Computed values

According to r²SCAN, Hf4ScS8 in R-3m has an electric field gradient (EFG) Vzz at scandium nuclei of 0.71 ×10²¹ V/m², a quadrupole asymmetry parameter for scandium of 0.00, a magnitude of the Sc quadrupole coupling constant of 3.79 MHz and a highest NQR transition frequency for Sc of 0.812 MHz.